Simulation summary

* Hf2Pd [I4/mmm], Zr substituting for Hf, 25% Zr: PBE density of states within about 0.4 eV of the Fermi level 0.682 states/eV per atom
* Ag3TaSe4 [P-43m], (110) surface: r²SCAN+rVV10 surface semilocal ionisation energy 4.90 eV, surface semilocal electron affinity 3.04 eV
* Ba3MnTc2O9 [R-3m], double counting: following, kelvin: 600: PBEsol+DMFT at 600 K, paramagnetic paramagnet's gap by DMFT 0.5 eV, paramagnet's largest lasting local moment along one axis by DMFT 2.8 μB, largest instantaneous local moment along one axis by DMFT 3.05 μB
* Cs2O7Ti3 [P2_1/c, monoclinic]: r²SCAN+rVV10 magnetic moment 0.00 μB/atom